Simulation summary

At the r2SCAN meta-GGA level, the Ti₁₂SnSb₃ (010) surface (space group Pmmm, No. 47) shows a surface energy of 1.65 J/m².
According to r2SCAN meta-GGA, the Ba₂Ag(PO₄)₂ (20-1) surface (space group C2/m, No. 12) (Ba termination above O) has a surface energy of 0.53 J/m².
According to r2SCAN meta-GGA, the Mn₂Co₈Ru₁₀B (0001) surface (space group R-3m, No. 166) has a surface energy of 2.37 J/m².
At the r2SCAN meta-GGA level, the CdZn₂Se₃ (101) surface (space group Cc, No. 9) shows a surface energy of 0.40 J/m².
At the r2SCAN meta-GGA level, the Bi₂Pt₂O₇ (111) surface (space group Fd-3m, No. 227) (remark: may be polar) shows a surface energy of 1.16 J/m².
According to DFT (PBEsol), the (210) surface of double perovskite Ba2MgWO6 (space group Fm-3m) has a surface energy of 1.17 J/m².
At the r2SCAN meta-GGA level, the D024 HfPt₃ (20-21) surface shows a surface energy of 2.30 J/m².
At the r2SCAN meta-GGA level, the TmFePd₆ (110) surface (space group P4/mmm, No. 123) shows a surface energy of 1.73 J/m².
At the r2SCAN meta-GGA level, the FeCoAl₂ (112) surface (space group I4/mmm, No. 139) (FeCoAl₂ termination above FeCoAl₂) shows a surface energy of 2.13 J/m².
According to r2SCAN meta-GGA, the (120) surface of orthorhombic MgSiN2 (space group Pna21) has a surface energy of 2.30 J/m².
At the r2SCAN meta-GGA level, the (310) surface of ScNbO4 (space group I41/a) shows a surface energy of 1.23 J/m².
According to r2SCAN+D4, the ordered In₀.₅Ga₀.₅O (10-10) surface (space group R-3m, No. 166) (t_film = 3.5 Å) has a surface energy of 1.33 J/m².
According to r2SCAN meta-GGA, the MgFeIr₂ (331) surface (space group Fm-3m, No. 225) has a surface energy of 2.42 J/m².
At the PET-OMat-S (machine-learned potential) level, the (010) surface of ScNiGe (space group Pnma) (8.1 Å film) shows a surface energy of 1.54 J/m².
At the r2SCAN+rVV10 level, the NaAl₂GeAs (01-11) surface (space group P3m1, No. 156) shows a surface energy of 0.64 J/m².
At the r2SCAN meta-GGA level, the GeS₂ (11-20) surface (space group P3₁21, No. 152) shows a surface energy of 0.24 J/m².
According to r2SCAN meta-GGA, the ZnMn₂Se₄ (111) surface (space group Fd-3m, No. 227) (a half layer of Mn termination above Zn) has a surface energy of 0.53 J/m².
According to r2SCAN+rVV10, the LiSrAs (210) surface (space group Pnma, No. 62) has a surface energy of 0.83 J/m².
At the r2SCAN+U+rVV10 level, the Na₂Mn(SO₄)₂ (111) surface (space group C2/c, No. 15) shows a surface energy of 0.51 J/m².
At the r2SCAN+rVV10 level, the InSbS₄ (011) surface (space group P2/m, No. 10) (a half layer of Sb termination above 2 S) shows a surface energy of 0.36 J/m².
At the r2SCAN meta-GGA level, the (20-1) surface of Cu2HfTe3 (space group C2/m) (ending in Te over Te and Hf) shows a surface energy of 0.18 J/m².
According to r2SCAN meta-GGA, the γ′-Cu₃Al (100) surface (Cu₃Al termination above Cu₃Al) has a surface energy of 1.52 J/m².
At the r2SCAN meta-GGA level, the YCoSi (001) surface (space group P4/nmm, No. 129) shows a surface energy of 0.75 J/m².
According to PET-OMat-S (machine-learned potential), the (010) surface of Au2Al (space group Cmc21) (8.9 Å film) has a surface energy of 0.96 J/m².